Crystal; Space group; Theory; Nearest neighbours (Ni–Al) [Å]; Nearest neighbours (Ni–Cu) [Å]
tetragonal intermetallic Ni2CuAl; I4/mmm, tetragonal; r2SCAN meta-GGA; 2.47; 2.47